DFT results

* orthorhombic YbAl3CmO7 (space group #35): DFT-r2SCAN mean Bader charge (Yb) 1.72 e, mean Bader charge (Al) 2.55 e, mean Bader charge (Cm) 2.15 e, mean Bader charge (O) -1.65 e
* orthorhombic BaLa2CuS4 (space group #63): r²SCAN+rVV10 mean Bader charge (Ba) 1.47 e, mean Bader charge (La) 1.73 e, mean Bader charge (Cu) 0.42 e, mean Bader charge (S) -1.34 e
* monoclinic Mg(ClO3)2·6H2O (space group #14): r²SCAN+rVV10 mean Bader charge (Mg) 1.78 e, mean Bader charge (H) 0.64 e, mean Bader charge (Cl) 2.17 e, mean Bader charge (O) -1.15 e
* monoclinic C13H13NO2S (space group #4): r²SCAN+rVV10 mean Bader charge (C) 0.15 e, mean Bader charge (H) 0.11 e, mean Bader charge (O) -1.19 e, mean Bader charge (N) -1.27 e, mean Bader charge (S) 0.24 e
* rhombohedral YSc2Cu2Ga2 (space group #166): DFT-r2SCAN mean Bader charge (Y) 1.72 e, mean Bader charge (Sc) 1.37 e, mean Bader charge (Cu) -0.91 e, mean Bader charge (Ga) -1.32 e
* IrPdPt (space group C2/m): DFT-r2SCAN mean Bader charge (Ir) 0.07 e, mean Bader charge (Pd) 0.08 e, mean Bader charge (Pt) -0.15 e
* tetragonal CaAuBi2 (space group #139): r²SCAN+rVV10 mean Bader charge (Ca) 1.38 e, mean Bader charge (Au) -0.77 e, mean Bader charge (Bi) -0.31 e
* Li5NBr2 (space group Immm): DFT-r2SCAN mean Bader charge (Li) 0.88 e, mean Bader charge (N) -2.48 e, mean Bader charge (Br) -0.95 e
* Co4Al13 (space group C2/m): DFT-r2SCAN mean Bader charge (Co) -3.96 e, mean Bader charge (Al) 1.22 e
* Bi6ZnP2O14F2 (space group C2/c): DFT-r2SCAN mean Bader charge (Bi) 1.98 e, mean Bader charge (Zn) 1.39 e, mean Bader charge (P) 3.86 e, mean Bader charge (O) -1.37 e, mean Bader charge (F) -0.86 e
* β-ReCl4: r²SCAN+rVV10 mean Bader charge (Re) 1.71 e, mean Bader charge (Cl) -0.43 e
* triclinic YbSe4Cl6 (space group #2): r²SCAN+rVV10 mean Bader charge (Yb) 1.98 e, mean Bader charge (Se) 0.36 e, mean Bader charge (Cl) -0.57 e